Computed values

[r2SCAN] cubic TaMnCoAl in F-43m, at 1.5 GPa: lowest optical phonon at the zone centre (negative if imaginary) = 217.0 cm⁻¹, mean lattice thermal conductivity at 300 K = 27.53 W/(m K), mean lattice thermal conductivity at 300 K with a single isotope of each element = 27.53 W/(m K)
[PBEsol] rhombohedral Li2CaMgCl6 in R3: formation energy = -2.06 eV per atom